Simulation summary

When Fd-3m Si(111) on R-3m CaGa2As2(10-14), fit 2 is calculated with r2SCAN+rVV10 with HSE06 band edges, the valence band offset of Si with respect to CaGa2As2 is -0.908 eV and the conduction band offset of Si with respect to CaGa2As2 is -0.195 eV.

When the cubic CaSe(100)/cubic CdTe(100) heterojunction is calculated with r2SCAN+rVV10 with HSE06 band edges, the valence band offset of CaSe with respect to CdTe is -0.634 eV and the conduction band offset of CaSe with respect to CdTe is 0.921 eV.

We ran r2SCAN+rVV10 with HSE06 band edges on the orthorhombic CaSO4(010)/scheelite-type HfGeO4(001) heterojunction and found that its valence band offset of CaSO4 with respect to HfGeO4 is -0.208 eV and its conduction band offset of CaSO4 with respect to HfGeO4 is 1.77 eV.

We ran r2SCAN+rVV10 with HSE06 band edges on the antifluorite Li2O(111)/cubic SrTiO3(100) heterojunction and found that its valence band offset of Li2O with respect to SrTiO3 is 0.233 eV and its conduction band offset of Li2O with respect to SrTiO3 is 3.56 eV.

When the hexagonal ZnO(11-20)/monoclinic ScAl3N4(010) [wurtzite (11-20)] heterojunction is calculated with r2SCAN+rVV10 with HSE06 band edges, the valence band offset of ZnO with respect to ScAl3N4 is -0.338 eV and the conduction band offset of ZnO with respect to ScAl3N4 is -2.86 eV.

We ran r2SCAN+rVV10 with HSE06 band edges on the loellingite FeAs2(101)/cubic SrO(100) heterojunction and found that its valence band offset of FeAs2 with respect to SrO is 2.44 eV and its conduction band offset of FeAs2 with respect to SrO is -1.01 eV.

When the anti-Ruddlesden-Popper Ca4P2O(110)/rhombohedral KLaO2(0001) heterojunction is calculated with r2SCAN+rVV10 with HSE06 band edges, the valence band offset of Ca4P2O with respect to KLaO2 is 2.53 eV and the conduction band offset of Ca4P2O with respect to KLaO2 is -0.565 eV.

We ran r2SCAN+rVV10 with HSE06 band edges on the cubic Lu2O3(110)/cubic C(110) heterojunction and found that its valence band offset of Lu2O3 with respect to C is -1.44 eV and its conduction band offset of Lu2O3 with respect to C is -1.03 eV.